DFT results

Task: estimate the r2SCAN result for monoclinic CsAlTe₂ (space group C2/c).
Answer: volume of the conventional unit cell (Z = 4) 674.0 Å³

Q: What does r²SCAN+U+rVV10 give for orthorhombic Rb₂LiMnBr₅ (space group Cmc2₁)?
A: The cell volume (Z = 4) is 1110 Å³.

Task: estimate the PBEsol result for InGa2As3 (space group I-4m2).
Answer: unit cell volume (Z = 2) 293.7 Å³

Q: What does HSE06 give for monoclinic Ni₂AgSn₄ (space group C2/m)?
A: The unit-cell volume is 276.5 Å³ and the number of atoms in the cell is 14.

Task: estimate the r2SCAN result for Pt3B2 (space group R-3c).
Answer: unit cell volume (hexagonal axes) 368.4 Å³ and number of atoms in the cell 30

Q: What does r2SCAN give for rhombohedral FeCo₄Ga₃ (space group R-3m)?
A: The unit cell volume (hexagonal axes, 24 atoms) is 279.6 Å³.

Task: estimate the r2SCAN result for tetragonal Pd₁₉Tl₅ (space group P4/mmm).
Answer: unit cell volume 390.2 Å³ and number of formula units Z 1

Q: What does LDA give for B27 TiSi?
A: The unit cell volume is 113.2 Å³ and the number of atoms in the cell is 8.

Task: estimate the HSE06 result for monoclinic Ba₂V₄Te₃O₁₈ (space group C2/c).
Answer: conventional cell volume (Z = 4) 1695 Å³

Task: estimate the PBE+U result for orthorhombic CaPbTi₂O₆ (space group Amm2).
Answer: unit cell volume 265.3 Å³ and number of formula units Z 2

Task: estimate the BLYP result for orthorhombic MgB₄ (space group Pnma).
Answer: volume of the conventional unit cell (20 atoms) 182.0 Å³

Q: What does MACE-MPA-0 (machine-learned potential) give for SnO2 (space group R32)?
A: The unit-cell volume (hexagonal axes, Z = 9) is 722.7 Å³.

Q: What does r2SCAN give for hexagonal KScPo₂ (space group P6₃/mmc)?
A: The cell volume V is 282.3 Å³, the number of formula units Z is 2 and the volume per atom is 35.29 Å³.

Task: estimate the r²SCAN+D4 result for monoclinic N₂S₃O₅ (space group Cm).
Answer: conventional cell volume 327.8 Å³, number of formula units Z 2 and volume per atom 16.39 Å³

Q: What does r2SCAN give for Ca2OSe (space group C2/m)?
A: The unit-cell volume is 651.8 Å³, the number of atoms in the cell is 32 and the volume per atom is 20.37 Å³.

Q: What does r2SCAN give for Zr2AuIn2 (space group Fdd2)?
A: The volume of the conventional unit cell (Z = 8) is 859.6 Å³.

Task: estimate the r²SCAN+rVV10 result for crednerite CuMnO₂.
Answer: volume of the unit cell 90.32 Å³ and number of formula units Z 2

Q: What does Tersoff (force field) give for wurtzite SiGe (space group P63mc)?
A: The cell volume (4 atoms) is 85.09 Å³.

Q: What does LDA give for tetragonal In₂AlAs₃ (space group I-4m2)?
A: The conventional cell volume (Z = 2) is 305.9 Å³.

Task: estimate the r2SCAN result for orthorhombic TaCuAl (space group Imma).
Answer: cell volume V (12 atoms) 171.8 Å³

Q: What does PBEsol give for monoclinic SnHfGe₂O₇ (space group C2)?
A: The unit cell volume is 298.4 Å³ and the number of formula units Z is 2.

Q: What does PBE give for CsCl-type TiRu?
A: The volume of the conventional unit cell is 29.23 Å³ and the number of atoms in the cell is 2.

Task: estimate the r2SCAN result for hexagonal WP (space group P-6m2).
Answer: cell volume (2 atoms) 28.95 Å³

Q: What does MACE-MPA-0 (machine-learned potential) give for GeSc2Te3S (space group Imm2)?
A: The unit cell volume (14 atoms) is 389.6 Å³ and the volume per atom is 27.83 Å³.

Q: What does HSE06 give for orthorhombic CaTiO₃ (space group Pnma)?
A: The unit cell volume (Z = 4) is 221.4 Å³.

Q: What does PBEsol give for tetragonal La₂Ni₂In (space group P4/mbm)?
A: The volume of the unit cell (10 atoms) is 215.5 Å³.

Q: What does r2SCAN give for orthorhombic ZrIr (space group Cmcm)?
A: The volume of the unit cell (Z = 8) is 292.8 Å³.

Q: What does PET-OMAD-S (machine-learned potential) give for Ni2In-type Rb₂S (space group P6₃/mmc)?
A: The conventional cell volume (Z = 2) is 190.0 Å³ and the volume per atom is 31.67 Å³.

Task: estimate the r2SCAN result for ZrGe2 (space group Cmcm).
Answer: unit-cell volume (12 atoms) 218.9 Å³

Task: estimate the PBEsol result for rhombohedral MgGeS₃ (space group R-3).
Answer: conventional cell volume (hexagonal axes, 30 atoms) 563.7 Å³

Task: estimate the r2SCAN result for orthorhombic YMg₁₄Cu (space group Amm2).
Answer: volume of the conventional unit cell 719.4 Å³, number of atoms in the cell 32 and volume per atom 22.48 Å³

Task: estimate the r²SCAN+U result for CoMn4Cr3F20 (space group P-1).
Answer: unit-cell volume 360.4 Å³ and number of formula units Z 1